LaSnTe (space group I4/mmm); r²SCAN+rVV10; distance to the convex hull 54 meV per atom; cohesion energy 4.66 eV/atom; density of states at the Fermi energy 0.60 per eV per atom; γ_bare 4.23 mJ/(mol K²); density 6.78 g/cm3; formation energy with SOC -1.267 eV/atom
Zr2Sb (space group P-62m); r2SCAN meta-GGA; distance to the convex hull 45 meV per atom; cohesion energy 5.34 eV/atom; density of states at the Fermi energy 1.01 per eV per atom; γ_bare 7.14 mJ/(mol K²); density 7.38 g/cm3; formation energy with SOC -0.700 eV/atom
Mg2Pd8Sb (space group Immm); r2SCAN meta-GGA; distance to the convex hull 55 meV per atom; cohesion energy 3.96 eV/atom; density of states at the Fermi energy 0.32 per eV per atom; γ_bare 8.4 mJ/(mol K²); density 9.48 g/cm3; formation energy with SOC -0.434 eV/atom
CaRhPt2B (space group P4/mmm); r2SCAN meta-GGA; distance to the convex hull 90 meV per atom; cohesion energy 5.72 eV/atom; density of states at the Fermi energy 0.09 per eV per atom; γ_bare 1.10 mJ/(mol K²); density 11.94 g/cm3; formation energy with SOC -0.670 eV/atom
SrSn2As2 (space group R-3m); r²SCAN+rVV10; distance to the convex hull 0.0 meV per atom; cohesion energy 3.65 eV/atom; density of states at the Fermi energy 0.017 per eV per atom; γ_bare 0.20 mJ/(mol K²); density 5.73 g/cm3; formation energy with SOC -0.651 eV/atom
Sr2Ag3Ga (space group Fmmm); r2SCAN meta-GGA; distance to the convex hull 60 meV per atom; cohesion energy 2.81 eV/atom; density of states at the Fermi energy 0.73 per eV per atom; γ_bare 10.26 mJ/(mol K²); density 5.94 g/cm3
Mg2Pt5Si (space group Pbam); r2SCAN meta-GGA; distance to the convex hull 0.0 meV per atom; cohesion energy 5.39 eV/atom; density of states at the Fermi energy 0.14 per eV per atom; γ_bare 2.56 mJ/(mol K²); density 14.86 g/cm3; formation energy with SOC -0.789 eV/atom
InGaBi (space group I4mm); r²SCAN+rVV10; distance to the convex hull 160 meV per atom; cohesion energy 2.61 eV/atom; density of states at the Fermi energy 0.48 per eV per atom; γ_bare 3.42 mJ/(mol K²); density 8.60 g/cm3; formation energy with SOC 0.141 eV/atom
Ca2AgAu3Zn4 (space group P-4m2); r2SCAN meta-GGA; distance to the convex hull 26 meV per atom; cohesion energy 2.79 eV/atom; density of states at the Fermi energy 0.39 per eV per atom; γ_bare 9.2 mJ/(mol K²); density 8.70 g/cm3; formation energy with SOC -0.481 eV/atom
Sb8Se3 (space group R-3m); r²SCAN+rVV10; distance to the convex hull 19 meV per atom; cohesion energy 2.88 eV/atom; density of states at the Fermi energy 0.06 per eV per atom; γ_bare 1.5 mJ/(mol K²); density 6.25 g/cm3; formation energy with SOC -0.109 eV/atom
CaPdGa (space group Pnma); r2SCAN meta-GGA; distance to the convex hull 0.0 meV per atom; cohesion energy 3.78 eV/atom; density of states at the Fermi energy 0.57 per eV per atom; γ_bare 3.99 mJ/(mol K²); density 5.96 g/cm3
Hf2Cr3Co (space group C2/m); r2SCAN meta-GGA; distance to the convex hull 128 meV per atom; cohesion energy 4.66 eV/atom; density of states at the Fermi energy 0.69 per eV per atom; γ_bare 9.84 mJ/(mol K²); density 10.44 g/cm3; formation energy with SOC -0.014 eV/atom
In4SbTe3 (space group I4/mmm); r²SCAN+rVV10; distance to the convex hull 42 meV per atom; cohesion energy 2.95 eV/atom; density of states at the Fermi energy 0.33 per eV per atom; γ_bare 6.24 mJ/(mol K²); density 6.89 g/cm3; formation energy with SOC -0.333 eV/atom
Mg6AuSn2 (space group Immm); r2SCAN meta-GGA; distance to the convex hull 58 meV per atom; cohesion energy 2.53 eV/atom; density of states at the Fermi energy 0.41 per eV per atom; γ_bare 8.73 mJ/(mol K²); density 4.36 g/cm3; formation energy with SOC -0.301 eV/atom
HfFeIr (space group Imma); r2SCAN meta-GGA; distance to the convex hull 51 meV per atom; cohesion energy 6.70 eV/atom; density of states at the Fermi energy 0.60 per eV per atom; γ_bare 4.26 mJ/(mol K²); density 15.11 g/cm3; formation energy with SOC -0.666 eV/atom
CsPbCo2Cl8 (space group R-3); r²SCAN+U+rVV10; distance to the convex hull 95 meV per atom; density of states at the Fermi energy 0.40 per eV per atom; γ_bare 11.4 mJ/(mol K²); density 3.71 g/cm3; formation energy with SOC -1.189 eV/atom
CaLa2Sn9 (space group P4/mmm); r2SCAN meta-GGA; distance to the convex hull 19 meV per atom; cohesion energy 3.77 eV/atom; density of states at the Fermi energy 0.56 per eV per atom; γ_bare 15.7 mJ/(mol K²); density 7.03 g/cm3; formation energy with SOC -0.492 eV/atom
Ca2Cu3Ga (space group P63/mmc); r2SCAN meta-GGA; distance to the convex hull 38 meV per atom; cohesion energy 3.34 eV/atom; density of states at the Fermi energy 0.44 per eV per atom; γ_bare 6.24 mJ/(mol K²); density 5.33 g/cm3
MnCo2 (space group Cmcm); r2SCAN meta-GGA; distance to the convex hull 16 meV per atom; cohesion energy 4.36 eV/atom; density of states at the Fermi energy 0.44 per eV per atom; γ_bare 3.12 mJ/(mol K²); density 8.17 g/cm3
Ni3TeO8 (space group P2); r²SCAN+U; distance to the convex hull 165 meV per atom; density of states at the Fermi energy 0.03 per eV per atom; γ_bare 0.8 mJ/(mol K²); density 6.06 g/cm3; formation energy with SOC -0.882 eV/atom
Na3Ce2MgS6 (space group C2/m); r2SCAN meta-GGA; distance to the convex hull 8 meV per atom; cohesion energy 4.42 eV/atom; density of states at the Fermi energy 0.89 per eV per atom; γ_bare 25.1 mJ/(mol K²); density 3.43 g/cm3
Mg6PdAg5 (space group P2/m); r2SCAN meta-GGA; distance to the convex hull 1 meV per atom; cohesion energy 2.69 eV/atom; density of states at the Fermi energy 0.29 per eV per atom; γ_bare 8.3 mJ/(mol K²); density 6.21 g/cm3
MgIrPd2B (space group P4/mmm); r2SCAN meta-GGA; distance to the convex hull 97 meV per atom; cohesion energy 5.08 eV/atom; density of states at the Fermi energy 0.10 per eV per atom; γ_bare 1.10 mJ/(mol K²); density 10.39 g/cm3; formation energy with SOC -0.425 eV/atom
Ta2Fe3Sn (space group P63/mmc); r2SCAN meta-GGA; distance to the convex hull 49 meV per atom; cohesion energy 5.55 eV/atom; density of states at the Fermi energy 0.71 per eV per atom; γ_bare 10.02 mJ/(mol K²); density 12.01 g/cm3; formation energy with SOC -0.029 eV/atom
BaNi3 (space group P63/mmc); r2SCAN meta-GGA; distance to the convex hull 32 meV per atom; cohesion energy 3.98 eV/atom; density of states at the Fermi energy 0.87 per eV per atom; γ_bare 8.20 mJ/(mol K²); density 6.78 g/cm3
ZrTi2Co2 (space group I4/mmm); r2SCAN meta-GGA; distance to the convex hull 166 meV per atom; cohesion energy 5.06 eV/atom; density of states at the Fermi energy 0.68 per eV per atom; γ_bare 8.05 mJ/(mol K²); density 6.47 g/cm3
Ti2Pd9Bi (space group P4/mmm); r2SCAN meta-GGA; distance to the convex hull 13 meV per atom; cohesion energy 4.55 eV/atom; density of states at the Fermi energy 0.42 per eV per atom; γ_bare 11.9 mJ/(mol K²); density 11.2 g/cm3; formation energy with SOC -0.494 eV/atom
La5PdBi2 (space group Pnma); r²SCAN+rVV10; distance to the convex hull 18 meV per atom; cohesion energy 4.72 eV/atom; density of states at the Fermi energy 0.84 per eV per atom; γ_bare 15.76 mJ/(mol K²); density 7.84 g/cm3; formation energy with SOC -0.872 eV/atom
Gd3Tl5 (space group Cmcm); r2SCAN meta-GGA; distance to the convex hull 0.0 meV per atom; cohesion energy 3.21 eV/atom; density of states at the Fermi energy 0.53 per eV per atom; γ_bare 10.00 mJ/(mol K²); density 11.4 g/cm3; formation energy with SOC -0.457 eV/atom
La2AuGa7 (space group P4mm); r2SCAN meta-GGA; distance to the convex hull 0.0 meV per atom; cohesion energy 3.77 eV/atom; density of states at the Fermi energy 0.27 per eV per atom; γ_bare 6.3 mJ/(mol K²); density 7.81 g/cm3; formation energy with SOC -0.662 eV/atom
ScAg2 (space group I4/mmm); r2SCAN meta-GGA; distance to the convex hull 0.0 meV per atom; cohesion energy 3.55 eV/atom; density of states at the Fermi energy 0.37 per eV per atom; γ_bare 2.61 mJ/(mol K²); density 7.78 g/cm3
La2ON (space group P-3m1); r2SCAN meta-GGA; distance to the convex hull 91 meV per atom; cohesion energy 6.16 eV/atom; density of states at the Fermi energy 0.44 per eV per atom; γ_bare 4.16 mJ/(mol K²); density 7.26 g/cm3